Computed values

CuAu-ordered Ga2PAs
functional: GFN1-xTB (tight binding)
volume of the conventional unit cell (4 atoms): 92.69 Å³

Y3TeS2 (space group P-3m1)
functional: HSE06
volume of the conventional unit cell (Z = 1): 140.2 Å³

Ta2WS4Se2 (space group P3m1)
functional: vdW-DF3-opt2
volume of the conventional unit cell: 182.2 Å³
number of atoms in the cell: 9

NbGe (space group Fm-3m)
functional: LDA
volume of the conventional unit cell: 137.1 Å³
number of formula units Z: 4
volume per atom: 17.14 Å³

Rb2SrSn2Se4 (space group C2/m)
functional: PBEsol
volume of the conventional unit cell: 578.4 Å³
number of formula units Z: 2

wulfenite (PbMoO4)
functional: r²SCAN
volume of the conventional unit cell (Z = 4): 359.0 Å³
volume per atom: 14.96 Å³

Co2AlGe2 (space group P-3m1)
functional: HSE12s+SOC
volume of the conventional unit cell: 64.09 Å³
number of atoms in the cell: 5

rock-salt ZrN (space group Fm-3m)
functional: r²SCAN
volume of the conventional unit cell: 96.43 Å³
number of atoms in the cell: 8

NbP (space group I41md)
functional: PET-OMat-S (machine-learned potential)
volume of the conventional unit cell: 129.3 Å³
number of atoms in the cell: 8

LuTaN2 (space group P63/mmc)
functional: r²SCAN
volume of the conventional unit cell: 93.03 Å³
number of formula units Z: 2

Mn2FeGe (space group F-43m)
functional: r2SCAN+rVV10
volume of the conventional unit cell: 199.6 Å³
number of formula units Z: 4

Ti4TaAl5 (space group P4/mmm)
functional: SCAN
volume of the conventional unit cell (10 atoms): 160.1 Å³
volume per atom: 16.01 Å³